Computed values

compound	space group	system	theory	remark	result
Ir₄InSe₈	I4̄m2, No. 119	-	HSEsol	-	near-Fermi-level density of states (DOS, window half-width ≈ 0.4 eV) 0.482 states/eV per atom
ErCu2In	Fm-3m	(110) surface	r2SCAN meta-GGA	-	E_ads(H) from r2SCAN -0.76 eV; r2SCAN-calculated adsorption energy E_ads for CH₃ 0.10 eV; r2SCAN adsorption energy of H relative to that of CH₃ -0.87 eV
ZnTeO₄	P2/c, No. 13	-	r2SCAN meta-GGA	-	shear modulus 67.2 GPa; Young's modulus (Y) 175 GPa; negative ratio of transverse to axial strain 0.30; mass density 6.38 g cm⁻³; B 139 GPa; universal anisotropy index A^U 0.40
Ga₂O₃-ZnO-SnO₂-Al₂O₃ glass (molar ratio 24.7:38.7:28:8.7)	-	-	r²SCAN+rVV10	a learned potential made the glass	harmonic heat capacity at 500 K 0.563 J g⁻¹ K⁻¹; harmonic heat capacity at 600 K 0.582 J g⁻¹ K⁻¹
ordered Ta₀.₂Nb₀.₈Mo	P4/mmm, No. 123	-	r2SCAN meta-GGA	-	real part of the relative permittivity at 633 nm -3.5; imaginary part of the relative permittivity at 633 nm 19
BaZnSi₃O₈	P1̄, No. 2	-	r2SCAN meta-GGA	-	one-dimensional rms displacement of Ba atoms at 298 K 0.108 Å; one-dimensional rms displacement of Zn atoms at 298 K 0.091 Å; one-dimensional rms displacement of Si atoms at 298 K 0.080 Å; one-dimensional rms displacement of O atoms at 298 K 0.114 Å
Fm-3m Co2MnGe(110) on I-42d CuAlSe2(110)	-	-	r²SCAN+rVV10	this method failed a lab check: work of separation	ideal work of separation 1.58 J m⁻²
C₁₀H₁₀Cl₂N₆O₂Zn	P2₁/m, No. 11	-	r²SCAN+rVV10	-	energy above the ground-state hull 194 meV per atom; cohesive energy (E_coh) 4.80 eV atom⁻¹; mass density 1.93 g cm⁻³
Na₂CuAsS₄	I4̄, No. 82	-	HSE06 hybrid DFT	-	calculated band gap 2.39 eV
Si₂(CN₂)N₂	Aea2, No. 41	tantalum-on-carbon substitution	DD-RSH-CAM	further charges may be stable	E_ZPL (hole capture, initial charge 0) 4.23 eV; reorganization energy for hole capture by the q = 0 defect 2.07 eV; average phonon energy ⟨ħω⟩ for hole trapping at a defect of charge 0 98 meV; lower bound on the Huang–Rhys factor S for hole capture in charge state 0 21.1; classical activation energy for non-radiative capture of a hole by the defect with charge 0 0.57 eV; emission maximum assuming radiative hole capture by a center of charge 0 2.16 eV
Au₅Ag	Cmmm, No. 65	-	PET-OMAD-S (machine-learned potential)	-	lowest zone-center optical phonon frequency (negative if imaginary) 68.35 1/cm
YIn₂	Imma, No. 74	-	r2SCAN meta-GGA	-	yttrium electric field gradient (V_zz) -2.26 ×10²¹ V/m²; electric field gradient asymmetry η at the yttrium nucleus 0.32; indium electric field gradient (V_zz) 7.91 ×10²¹ V/m²; electric field gradient asymmetry η at the indium nucleus 0.10; magnitude of the In quadrupole coupling constant 148 MHz; highest nuclear quadrupole resonance frequency of indium 24.6 MHz
SrMg₅Bi₄	P3̄m1, No. 164	electrons	r²SCAN+SOC	The undoped crystal's own electrons and holes change the coefficient by 10 μV/K or more up to 10¹⁹ per cm³ at 300 K, up to 10²⁰ at 600 K and up to 10²⁰ at 900 K, and the second set's often at heavier doping and lower temperature too. Those values hang on the gap, and on giving electrons and holes the same relaxation time. r2SCAN usually makes a gap too narrow. HSE06 gives these bands no gap	S (900 K, doping 1e+18 cm⁻³) -84 uV/K; S (900 K, doping 1e+19 cm⁻³) -100 uV/K; S (900 K, doping 1e+20 cm⁻³) -170 uV/K; S (900 K, doping 1e+21 cm⁻³) -61 uV/K
La₁₁Ru₁₂C₁₈	I4̄3m, No. 217	-	r2SCAN meta-GGA	-	shear modulus 62.8 GPa; Young's modulus (Y) 165 GPa; negative ratio of transverse to axial strain 0.31; mass density 7.43 g cm⁻³; B 147 GPa; universal anisotropy index A^U 0.01
MnAu₁₂In₃	P4/mmm, No. 123	-	r2SCAN meta-GGA	-	calculated band gap 0.00 eV
Zn2SnSiAs4	I-4	at 600 K	r2SCAN meta-GGA	-	Λ_median of heat-carrying phonons 99 nm; κ-weighted median phonon speed 2.4 km/s; median τ of heat-carrying phonons 34 ps
C7H8BNO2	P212121	-	r²SCAN+rVV10	-	occupation n_2p per O atom 4.7; mean energy of the filled oxygen 2p states measured from the valence band edge -2.77 eV; occupation n_2p per N atom 3.4; mean energy of the filled nitrogen 2p states measured from the valence band edge -5.49 eV
TaRhCoPt	Pmmm	+1% uniaxial strain along [001]	DFT (PBEsol)	-	longest Ta bond length in the first coordination shell 2.727 Å; avg. transverse strain ε_T -0.319 %
monoclinic zirconia	P2₁/c, No. 14	gallium-on-zirconium substitution adjacent to a silicon-on-zirconium substitution	HSE06 hybrid DFT	the host may rearrange around Ga_Zr–Si_Zr(+1); a level of Ga_Zr–Si_Zr may be missing	net magnetic moment of the defect with charge +1 2 Bohr magnetons
NbSe4	P4/mcc	-	r²SCAN+DMFT at 600 K with a fixed double counting	-	magnetic-ion PDOS normalized to the total DOS at the poorer DMFT gap edge (0 when the gap is absent or determined by a wide band) 0.00 %
MgCd₅Te₆	Cm, No. 8	(010) facet, 6.9 Å thin film	BLYP	doubtful: it includes the strain energy of another functional's geometry	surface energy 0.18 J m⁻²
C₁₆H₂₀O	P1̄, No. 2	-	r²SCAN+rVV10	-	density of states effective mass for electrons 13 m0; CB effective density of states at 300 K 1.2e+21 per cm³; energy difference between the first and second conduction bands 0.09 eV; m_h* 13 m0; valence-band density-of-states effective mass 9.1 m0; valence band effective density of states N_v at 300 K 6.8e+20 per cm³
Ba2ZrTaO6	Fm-3m	-	r2SCAN meta-GGA	-	enthalpy of formation -3.38 eV atom⁻¹
CaZrBi	I4/mmm	-	r²SCAN+rVV10	-	average QTAIM charge of Ca 1.34 e; average QTAIM charge of Zr 0.52 e; average QTAIM charge of Bi -1.86 e
In₂Al₃AsSb₄	R3m, No. 160	-	HISS	-	calculated band gap 0.74 eV
Li₄SrN₂	I4₁/amd, No. 141	-	r²SCAN+SOC	The undoped crystal's own electrons and holes change the coefficient by 10 μV/K or more up to 10¹⁸ per cm³ at 900 K, and the second set's often at heavier doping and lower temperature too. Those values hang on the gap, and on giving electrons and holes the same relaxation time. r2SCAN usually makes a gap too narrow. HSE06 gives these bands a gap of 1.83 eV	intrinsic carrier density at 900 K 4.7e+16 per cm³
Ba2CuAl2	R-3m	-	r²SCAN+SOC	-	near-Fermi-level density of states (DOS, window half-width ≈ 0.2 eV) 0.847 states/eV per atom
Cd₄S₂TeSe	I4̄m2, No. 119	-	HSE06 hybrid DFT	doubtful: the cell and its end members may not have kept one structure	mixing enthalpy with respect to I41/amd Cd₂SSe and I41/amd Cd₂STe 14.56 meV per atom
Y₄Zr₅W₂C₈	C2/m, No. 12	-	r2SCAN meta-GGA	-	mass density 7.27 g cm⁻³; decomposition energy (negative if stable) 135 meV per atom; cohesive energy (E_coh) 6.99 eV atom⁻¹; density of states at the Fermi energy 0.34 per eV per atom
Hf₅Hg₃	P4/mmm, No. 123	(001) facet	r2SCAN meta-GGA	-	surface energy 1.46 J m⁻²
CoNi₂	I4/mmm, No. 139	(001) in-plane biaxial strain of -1%	mBEEF	-	near-Fermi-level density of states (DOS, window half-width ≈ 0.2 eV) 0.740 states/eV per atom; average electron speed at the Fermi level 4.112 10⁵ m/s; spin polarization near the Fermi level -61.13 %; maximum local spin moment 1.916 Bohr magnetons; strain energy 1.905 meV per atom; average in-plane stress (σ_xx + σ_yy)/2 (tensile > 0) -3.190 GPa
Fe3Ge2	P-6m2	-	r2SCAN meta-GGA	-	mass density 7.55 g cm⁻³